DFT results

LiZr2RhIn2 in P4/mmm by a learned potential, harmonic, at constant volume, on a structure that the potential relaxed and DFT didn't → constant-volume heat capacity CV at 298 K (MLIP, harmonic approximation) 140.4 J/(mol K)
Pb2GaCl7 in Pmn21 by a learned potential, harmonic, at constant volume, on a structure that the potential relaxed and DFT didn't → constant-volume heat capacity CV at 298 K (MLIP, harmonic approximation) 236 J/(mol K)
Rb2Te9 in C2 by a learned potential, harmonic, at constant volume, on a structure that the potential relaxed and DFT didn't → constant-volume heat capacity CV at 298 K (MLIP, harmonic approximation) 270 J/(mol K)
PdCuH in P213, element: H by a learned potential, harmonic, at constant volume, on a structure that the potential relaxed and DFT didn't → constant-volume heat capacity CV at 298 K (MLIP, harmonic approximation) 59.4 J/(mol K)
Ca3Y6Cu5Si5 in P-6m2, element: Ca by a learned potential, harmonic, at constant volume, on a structure that the potential relaxed and DFT didn't → constant-volume heat capacity CV at 298 K (MLIP, harmonic approximation) 443 J/(mol K)
SrCaRh2Si4 in Amm2, element: Rh by a learned potential, harmonic, at constant volume, on a structure that the potential relaxed and DFT didn't → constant-volume heat capacity CV at 298 K (MLIP, harmonic approximation) 180.8 J/(mol K)
WCo5P3 in Amm2 by a learned potential, harmonic, at constant volume, on a structure that the potential relaxed and DFT didn't → constant-volume heat capacity CV at 298 K (MLIP, harmonic approximation) 196.2 J/(mol K)
Y2ZrO5 in P21/c by a learned potential, harmonic, at constant volume, on a structure that the potential relaxed and DFT didn't → constant-volume heat capacity CV at 298 K (MLIP, harmonic approximation) 156.8 J/(mol K)
ThTi2N4 in R-3m by PET-MAD, harmonic, at constant volume, on a structure that the potential relaxed and DFT didn't → constant-volume heat capacity CV at 298 K (MLIP, harmonic approximation) 131.6 J/(mol K)
Mn5O8 in R-3m by PET-OMat, harmonic, at constant volume, on a structure that the potential relaxed and DFT didn't → constant-volume heat capacity CV at 298 K (MLIP, harmonic approximation) 246 J/(mol K)
Mo7O(P2O7)6 in P1 by a learned potential, harmonic, at constant volume, on a structure that the potential relaxed and DFT didn't → constant-volume heat capacity CV at 298 K (MLIP, harmonic approximation) 973 J/(mol K)
CaAg2Tl in Pmma by PET-MAD, harmonic, at constant volume, on a structure that the potential relaxed and DFT didn't → constant-volume heat capacity CV at 298 K (MLIP, harmonic approximation) 97.6 J/(mol K)